First-principles data

| Compound | Space group | Theory | Bulk over shear modulus | Longitudinal sound speed [km/s] | Transverse sound speed [km/s] | Mean sound speed [km/s] | Debye temperature [K] | Minimum lattice thermal conductivity [W/(m K)] |
|---|---|---|---|---|---|---|---|---|
| CdSiAsP | Cc, No. 9 | r²SCAN | 1.97 | 5.28 | 2.91 | 3.24 | 341 | 0.77 |